Computed values

| crystal | space group | theory | result |
|---|---|---|---|
| Co₅RhO₈ | R-3m, no. 166 | r2SCAN+U | field gradient Vzz (Rh) -0.154 ×10²¹ V/m²; field gradient's asymmetry (Rh) 0.00 |
| SrTeS₂ | C2/c, no. 15 | r2SCAN+rVV10 | field gradient Vzz (Sr) -3.48 ×10²¹ V/m²; field gradient's asymmetry (Sr) 0.82; quadrupole coupling size (Sr) 25.7 MHz; highest NQR line (Sr) 4.04 MHz; field gradient Vzz (Te) -102 ×10²¹ V/m²; field gradient's asymmetry (Te) 0.27 |
| C7H3Li2NO4 | C2/c | r2SCAN+rVV10 | field gradient Vzz (N) -8.91 ×10²¹ V/m²; field gradient's asymmetry (N) 0.26; quadrupole coupling size (N) 4.41 MHz; highest NQR line (N) 3.59 MHz |
| Sr₂RhCu | R3m, no. 160 | r2SCAN+rVV10 | field gradient Vzz (Rh) 2.88 ×10²¹ V/m²; field gradient's asymmetry (Rh) 0.00; field gradient Vzz (Cu) 2.48 ×10²¹ V/m²; field gradient's asymmetry (Cu) 0.00; quadrupole coupling size (Cu) 13.2 MHz; highest NQR line (Cu) 6.60 MHz |
| Ca₄AuInN₂ | Amm2, no. 38 | r²SCAN | field gradient Vzz (In) 11.2 ×10²¹ V/m²; field gradient's asymmetry (In) 0.12; quadrupole coupling size (In) 208 MHz; highest NQR line (In) 34.7 MHz |
| perovskite YGaO₃ | Pnma, no. 62 | r²SCAN | field gradient Vzz (Y) -7.65 ×10²¹ V/m²; field gradient's asymmetry (Y) 0.21; field gradient Vzz (Ga) 1.72 ×10²¹ V/m²; field gradient's asymmetry (Ga) 0.46; quadrupole coupling size (Ga) 7.10 MHz; highest NQR line (Ga) 3.67 MHz |
| Ni₉CuSn₂ | P4/mmm, no. 123 | r²SCAN | field gradient Vzz (Cu) 0.45 ×10²¹ V/m²; field gradient's asymmetry (Cu) 0.00; quadrupole coupling size (Cu) 2.38 MHz; highest NQR line (Cu) 1.19 MHz; field gradient Vzz (Sn) 0.00 ×10²¹ V/m² |
| C7H5F2NO | P21/c | r2SCAN+rVV10 | field gradient Vzz (O) -13.7 ×10²¹ V/m²; field gradient's asymmetry (O) 0.50; quadrupole coupling size (O) 8.48 MHz; highest NQR line (O) 2.44 MHz; field gradient Vzz (N) -6.10 ×10²¹ V/m²; field gradient's asymmetry (N) 0.34 |
| LaPdBi₂ | I4/mmm, no. 139 | r2SCAN+rVV10 | field gradient Vzz (La) -1.83 ×10²¹ V/m²; field gradient's asymmetry (La) 0.00; quadrupole coupling size (La) 9.14 MHz; highest NQR line (La) 1.96 MHz; field gradient Vzz (Pd) 3.08 ×10²¹ V/m²; field gradient's asymmetry (Pd) 0.00 |
| Pt₂Sn | I4/mmm, no. 139 | r²SCAN | field gradient Vzz (Sn) -10.2 ×10²¹ V/m²; field gradient's asymmetry (Sn) 0.00 |
| SrAg₂SiSe₂S₂ | C2, no. 5 | r²SCAN | field gradient Vzz (Sr) -3.24 ×10²¹ V/m²; field gradient's asymmetry (Sr) 0.43; quadrupole coupling size (Sr) 23.9 MHz; highest NQR line (Sr) 3.92 MHz; field gradient Vzz (Si) -1.17 ×10²¹ V/m²; field gradient's asymmetry (Si) 0.07 |
| C₆H₈Cl₂O₄Pb₂ | P2₁/c, no. 14 | r2SCAN+rVV10 | field gradient Vzz (Pb) 15.0 ×10²¹ V/m²; field gradient's asymmetry (Pb) 0.30; field gradient Vzz (Cl) -2.78 ×10²¹ V/m²; field gradient's asymmetry (Cl) 0.52; quadrupole coupling size (Cl) 5.50 MHz; highest NQR line (Cl) 2.87 MHz |
| Nb₃ICl₇ | P3m1, no. 156 | r2SCAN+rVV10 | field gradient Vzz (Nb) 3.32 ×10²¹ V/m²; field gradient's asymmetry (Nb) 0.74; quadrupole coupling size (Nb) 25.7 MHz; highest NQR line (Nb) 4.08 MHz; field gradient Vzz (I) 17.7 ×10²¹ V/m²; field gradient's asymmetry (I) 0.00 |
| Pd₄Al₃ | R-3, no. 148 | r²SCAN | field gradient Vzz (Al) -0.76 ×10²¹ V/m²; field gradient's asymmetry (Al) 0.44; quadrupole coupling size (Al) 2.68 MHz; highest NQR line (Al) 0.778 MHz |
| LaPd₂Zn₂ | I4/mmm, no. 139 | r²SCAN | field gradient Vzz (La) 7.38 ×10²¹ V/m²; field gradient's asymmetry (La) 0.00; quadrupole coupling size (La) 36.8 MHz; highest NQR line (La) 7.88 MHz; field gradient Vzz (Pd) -6.91 ×10²¹ V/m²; field gradient's asymmetry (Pd) 0.00 |
| BaBiZnF7 | P21/c | r²SCAN | field gradient Vzz (Ba) -8.07 ×10²¹ V/m²; field gradient's asymmetry (Ba) 0.59; quadrupole coupling size (Ba) 46.1 MHz; highest NQR line (Ba) 24.3 MHz; field gradient Vzz (Bi) 9.57 ×10²¹ V/m²; field gradient's asymmetry (Bi) 0.59 |